Calculated properties

monoclinic HfTa$_{2}$Sn [P2$_{1}$/m]; r2SCAN; plasma frequency 3.82 eV; rms Fermi velocity 4.53 ×10⁵ m/s; resistivity times mean free path 16.1 ×10⁻¹⁶ Ω m²; lowest plasma frequency 2.37 eV; highest plasma frequency 4.77 eV; resistivity times mean free path along best axis 10.4 ×10⁻¹⁶ Ω m²
orthorhombic Ni$_{4}$GaGe [Pmc2$_{1}$]; r2SCAN; plasma frequency 2.92 eV; rms Fermi velocity 3.18 ×10⁵ m/s; resistivity times mean free path 19.7 ×10⁻¹⁶ Ω m²; lowest plasma frequency 2.40 eV; highest plasma frequency 3.66 eV; resistivity times mean free path along best axis 12.9 ×10⁻¹⁶ Ω m²
hexagonal LaMgPd [P-62m]; r2SCAN; plasma frequency 3.03 eV; rms Fermi velocity 3.43 ×10⁵ m/s; resistivity times mean free path 19.9 ×10⁻¹⁶ Ω m²; lowest plasma frequency 2.72 eV; highest plasma frequency 3.56 eV; resistivity times mean free path along best axis 14.0 ×10⁻¹⁶ Ω m²
hexagonal NdPtSn [P-62m]; r2SCAN; plasma frequency 2.53 eV; rms Fermi velocity 4.45 ×10⁵ m/s; resistivity times mean free path 35.1 ×10⁻¹⁶ Ω m²; lowest plasma frequency 2.03 eV; highest plasma frequency 3.32 eV; resistivity times mean free path along best axis 20.4 ×10⁻¹⁶ Ω m²
hexagonal TaCrSi [P-62m]; r2SCAN; plasma frequency 1.96 eV; rms Fermi velocity 2.14 ×10⁵ m/s; resistivity times mean free path 29.1 ×10⁻¹⁶ Ω m²; lowest plasma frequency 1.60 eV; highest plasma frequency 2.54 eV; resistivity times mean free path along best axis 17.4 ×10⁻¹⁶ Ω m²
monoclinic PdAg$_{6}$Au$_{5}$ [C2/m]; r2SCAN; plasma frequency 7.45 eV; rms Fermi velocity 11.7 ×10⁵ m/s; resistivity times mean free path 10.7 ×10⁻¹⁶ Ω m²; lowest plasma frequency 7.11 eV; highest plasma frequency 7.98 eV; resistivity times mean free path along best axis 9.46 ×10⁻¹⁶ Ω m²
monoclinic IrPd$_{8}$Pt$_{2}$ [C2/m]; r2SCAN; plasma frequency 4.62 eV; rms Fermi velocity 2.98 ×10⁵ m/s; resistivity times mean free path 8.58 ×10⁻¹⁶ Ω m²; lowest plasma frequency 4.34 eV; highest plasma frequency 4.94 eV; resistivity times mean free path along best axis 7.62 ×10⁻¹⁶ Ω m²
monoclinic MgPdSi$_{2}$ [P2$_{1}$/m]; r2SCAN; plasma frequency 5.40 eV; rms Fermi velocity 9.09 ×10⁵ m/s; resistivity times mean free path 15.7 ×10⁻¹⁶ Ω m²; lowest plasma frequency 2.66 eV; highest plasma frequency 6.44 eV; resistivity times mean free path along best axis 11.0 ×10⁻¹⁶ Ω m²
tetragonal ScCu$_{4}$Si$_{2}$ [P4$_{2}$/mnm]; r2SCAN; plasma frequency 3.83 eV; rms Fermi velocity 4.58 ×10⁵ m/s; resistivity times mean free path 16.5 ×10⁻¹⁶ Ω m²; lowest plasma frequency 3.28 eV; highest plasma frequency 4.73 eV; resistivity times mean free path along best axis 11.6 ×10⁻¹⁶ Ω m²
monoclinic ScMnZn$_{11}$ [C2/m]; r2SCAN; plasma frequency 3.47 eV; rms Fermi velocity 5.42 ×10⁵ m/s; resistivity times mean free path 24.4 ×10⁻¹⁶ Ω m²; lowest plasma frequency 3.08 eV; highest plasma frequency 4.00 eV; resistivity times mean free path along best axis 19.8 ×10⁻¹⁶ Ω m²
orthorhombic Y$_{3}$SiS$_{2}$ [Immm]; r2SCAN; plasma frequency 4.06 eV; rms Fermi velocity 7.39 ×10⁵ m/s; resistivity times mean free path 22.7 ×10⁻¹⁶ Ω m²; lowest plasma frequency 3.70 eV; highest plasma frequency 4.46 eV; resistivity times mean free path along best axis 20.1 ×10⁻¹⁶ Ω m²
monoclinic RhTeS [P2$_{1}$/c]; r2SCAN; plasma frequency 2.39 eV; rms Fermi velocity 2.52 ×10⁵ m/s; resistivity times mean free path 23.8 ×10⁻¹⁶ Ω m²; lowest plasma frequency 2.28 eV; highest plasma frequency 2.57 eV; resistivity times mean free path along best axis 20.8 ×10⁻¹⁶ Ω m²
hexagonal Zr$_{5}$Pb$_{3}$Ge [P6$_{3}$/mcm]; r2SCAN; plasma frequency 2.70 eV; rms Fermi velocity 3.30 ×10⁵ m/s; resistivity times mean free path 23.8 ×10⁻¹⁶ Ω m²; lowest plasma frequency 2.18 eV; highest plasma frequency 3.50 eV; resistivity times mean free path along best axis 15.5 ×10⁻¹⁶ Ω m²
orthorhombic TaRh$_{6}$Pt$_{5}$ [Cmmm]; r2SCAN; plasma frequency 5.03 eV; rms Fermi velocity 3.67 ×10⁵ m/s; resistivity times mean free path 7.91 ×10⁻¹⁶ Ω m²; lowest plasma frequency 4.39 eV; highest plasma frequency 5.35 eV; resistivity times mean free path along best axis 6.97 ×10⁻¹⁶ Ω m²
Ni7AlAs2Te2 [I4/mmm]; r2SCAN; plasma frequency 4.67 eV; rms Fermi velocity 6.37 ×10⁵ m/s; resistivity times mean free path 15.5 ×10⁻¹⁶ Ω m²; lowest plasma frequency 1.63 eV; highest plasma frequency 5.60 eV; resistivity times mean free path along best axis 11.1 ×10⁻¹⁶ Ω m²
rhombohedral CuPS$_{3}$ [R-3]; r2SCAN+rVV10; plasma frequency 1.41 eV; rms Fermi velocity 1.98 ×10⁵ m/s; resistivity times mean free path 53.1 ×10⁻¹⁶ Ω m²; lowest plasma frequency 0.66 eV; highest plasma frequency 1.66 eV; resistivity times mean free path along best axis 38.7 ×10⁻¹⁶ Ω m²